First-principles data

CsHg2InBr4 in P1 by r2SCAN+rVV10 → electron DOS effective mass 2.4 m_0, Nc at 300 K 9.4e+19 per cm³, gap to the next-higher conduction band 0.93 eV, hole effective mass 1.9 m_0, m*_DOS,h 2.4 m_0, effective DOS Nv (T = 300 K) 9.1e+19 per cm³
YCo9Si4 in I4/mcm by DFT-r2SCAN → ρ × λ (worst axis) 31.7 ×10⁻¹⁶ Ω m², spin polarization of the current 99 %